Calculations on Al4PN3 (P-43m) with LDA yield a unit cell volume of 98.25 Å³ and a number of atoms in the cell of 8.
With PBE+U, we obtain for LiCaNiF6 (P-31c) a conventional cell volume (18 atoms) of 224.6 Å³.
With LDA, we obtain for SnCdAg2Se2S2 (Pm, No. 6) a volume of the conventional unit cell of 198.0 Å³ and a number of atoms in the cell of 8.
Calculations on Tl2Cd3(CN2)4 (P-3m1) with r2SCAN+rVV10 yield a cell volume V of 256.2 Å³ and a number of formula units Z of 1.
With r²SCAN, we obtain for GaHg2RbTe4 (I222, No. 23) a cell volume of 607.8 Å³, a number of formula units Z of 2 and a volume per atom of 37.99 Å³.
With r2SCAN+rVV10, we obtain for InZn12Cs7Se16 (Cm, No. 8) a cell volume (Z = 2) of 1996 Å³.
With WC, we obtain for LaO2 (C2/m, No. 12) a cell volume (12 atoms) of 182.9 Å³.
With PBE, we obtain for LiNO2 (Imm2) a conventional cell volume (8 atoms) of 85.58 Å³.
With SevenNet-0 (machine-learned potential), we obtain for Ga3N2Sb (P3m1, No. 156) a unit cell volume of 101.3 Å³, a number of atoms in the cell of 6 and a volume per atom of 16.88 Å³.
With r²SCAN, we obtain for GaIn3Zr5 (P63/mcm, No. 193) a unit cell volume of 390.8 Å³ and a number of atoms in the cell of 18.
Calculations on HCdOF (P63mc, No. 186) with PBEsol yield a conventional cell volume (Z = 2) of 93.09 Å³ and a volume per atom of 11.64 Å³.
With HSE06, we obtain for CuZn7 (Fmmm, No. 69) a unit cell volume (32 atoms) of 466.2 Å³.
With r²SCAN, we obtain for Ni3Tb2Si5 (Ibam, No. 72) a volume of the conventional unit cell of 596.0 Å³, a number of atoms in the cell of 40 and a volume per atom of 14.90 Å³.
Calculations on Mn3RuN (Pmmm) with r²SCAN yield a unit cell volume of 59.25 Å³, a number of atoms in the cell of 5 and a volume per atom of 11.85 Å³.
With PET-OMAD-S (machine-learned potential), we obtain for L10 RhV a cell volume V of 26.31 Å³, a number of formula units Z of 1 and a volume per atom of 13.15 Å³.
With PET-MAD-S 1.6 (machine-learned potential), we obtain for V3NbB4 (Cm, No. 8) a cell volume (Z = 2) of 154.7 Å³.
With r²SCAN, we obtain for Cs2BeF4 (P21/c) a conventional cell volume (Z = 4) of 571.2 Å³ and a volume per atom of 20.40 Å³.
With mBEEF, we obtain for Ti2Ta2Ru (I4/mmm) a unit cell volume (10 atoms) of 159.0 Å³.
With r²SCAN, we obtain for LaWN3 (C2/c) a unit-cell volume (Z = 8) of 662.8 Å³.
With r²SCAN, we obtain for silver tantalate (F-43m, No. 216) a volume of the conventional unit cell (80 atoms) of 1130 Å³ and a volume per atom of 14.12 Å³.
Calculations on SnAu2SrSe4 (I222, No. 23) with PBEsol yield a unit cell volume (Z = 2) of 432.6 Å³.
With PBEsol, we obtain for TaScLiS4 (P2/m, No. 10) a cell volume V (7 atoms) of 128.8 Å³.
Calculations on Cu2CdSnTe4 (I-42m) with PET-OMAD-S (machine-learned potential) yield a conventional cell volume (16 atoms) of 473.4 Å³.
Calculations on NbFeCa2O6 (P21/c, No. 14) with r2SCAN+U yield a conventional cell volume (Z = 2) of 233.8 Å³.